[CHGNet 0.3.0 (machine-learned potential)] Ti3MoCN [Imm2, orthorhombic]: volume of the conventional unit cell = 152.3 Å³, number of formula units Z = 2
[r2SCAN+rVV10] ZnCN2 [R-3m, rhombohedral]: unit-cell volume (hexagonal axes, Z = 3) = 125.6 Å³
[DFT (r2SCAN)] Na2VO3 [C2/c]: cell volume V (48 atoms) = 514.1 Å³, volume per atom = 10.71 Å³
[DFT (r2SCAN)] CO2 [P21/c, monoclinic]: cell volume (48 atoms) = 354.8 Å³
[r2SCAN+U+rVV10] Co4Mn9O26 [P321]: conventional cell volume = 836.9 Å³, number of atoms in the cell = 78
[DFT (PBEsol)] Nb3VCr2Co2 [Cmmm]: unit-cell volume = 429.4 Å³, number of atoms in the cell = 32, volume per atom = 13.42 Å³
[DFT (r2SCAN)] Y13Co2 [C2/m]: volume of the unit cell (30 atoms) = 907.8 Å³, volume per atom = 30.26 Å³
[DFT (PBEsol)] CoCuAl2 [P4/mmm, tetragonal]: volume of the conventional unit cell (4 atoms) = 48.24 Å³, volume per atom = 12.06 Å³
[HSE06+D3] HfSnS3 [Pnma, orthorhombic]: unit cell volume = 448.6 Å³, number of formula units Z = 4
[PET-OMat-S (machine-learned potential)] Rb2CdO2 [Pbcn]: unit cell volume (Z = 4) = 445.0 Å³
[r2SCAN+rVV10] Li3InGa2O6 [C2/m, monoclinic]: conventional cell volume = 226.1 Å³, number of formula units Z = 2
[DFT (r2SCAN)] LaAuIn [P-62m, hexagonal]: volume of the conventional unit cell = 229.0 Å³, number of atoms in the cell = 9
[DFT (PBE)] TiMoN2 [R-3m]: cell volume V (hexagonal axes) = 118.2 Å³, number of formula units Z = 3, volume per atom = 9.852 Å³
[r2SCAN+rVV10] ZrGeTe3 [Fdd2, orthorhombic]: unit-cell volume (80 atoms) = 2450 Å³, volume per atom = 30.63 Å³
[DFT (PBEsol)] Zn2Si2PSb2As [P1, triclinic]: volume of the conventional unit cell = 187.2 Å³, number of formula units Z = 1
[DFT (r2SCAN)] NaGdMo2O8 [I-4, tetragonal]: volume of the conventional unit cell = 308.9 Å³, number of atoms in the cell = 24, volume per atom = 12.87 Å³
[r2SCAN+rVV10] Tl2SnI4 [Pbam, orthorhombic]: unit cell volume (14 atoms) = 582.0 Å³, volume per atom = 41.57 Å³
[r2SCAN+U+rVV10] Na2Cu(SO4)2 [P-1, triclinic]: unit-cell volume (Z = 1) = 164.6 Å³, volume per atom = 12.66 Å³
[DFT (r2SCAN)] AgAuS [Cmcm]: unit cell volume = 250.8 Å³, number of atoms in the cell = 12
[PET-OMat-S (machine-learned potential)] ordered CdSe0.2Te0.8 [R3m, rhombohedral]: cell volume (hexagonal axes, 30 atoms) = 1051 Å³
[DFT (r2SCAN)] CsSr(CO3)2 [C2/c, monoclinic]: volume of the unit cell (40 atoms) = 670.8 Å³
[MACE-MPA-0 (machine-learned potential)] Sc2Ti2Sn2N [I4/mmm, tetragonal]: unit cell volume = 264.4 Å³, number of formula units Z = 2
[DFT (PBE)] ZnHfF6 [Fm-3m, cubic]: unit-cell volume = 536.3 Å³, number of atoms in the cell = 32
[DFT (r2SCAN)] B2 RhGa [Pm-3m, cubic]: volume of the conventional unit cell (2 atoms) = 27.08 Å³
[PET-OMAD-S (machine-learned potential)] PbSnSeS [C2]: unit cell volume = 420.9 Å³, number of formula units Z = 4
[DFT (r2SCAN)] HfTaC2 [P4/mmm, tetragonal]: cell volume (Z = 1) = 46.85 Å³
[DFT (r2SCAN)] Pt2Mo-type VNi2: unit cell volume (Z = 2) = 66.60 Å³
[r2SCAN+rVV10] Si2O3(OH)2·3H2O [P1, triclinic]: unit cell volume (Z = 1) = 193.9 Å³
[r2SCAN+rVV10] SrPb3GeSe5 [Cm, monoclinic]: conventional cell volume = 561.8 Å³, number of atoms in the cell = 20
[r2SCAN+rVV10] AlBN2 [Pmma, orthorhombic]: conventional cell volume = 92.60 Å³, number of atoms in the cell = 8
[DFT (PBEsol)] Li2BaAsP [I4mm, tetragonal]: volume of the unit cell (10 atoms) = 202.8 Å³
[DFT (r2SCAN)] Ga2Se3 [I41md, tetragonal]: volume of the conventional unit cell = 563.2 Å³, number of formula units Z = 4